DFT results

crystal; space group; method; r2SCAN Eg w/o SOC [eV]
ScLiRbF5; C2/c; r²SCAN; 7.29
BiSrRaI; R3m; r²SCAN; 1.28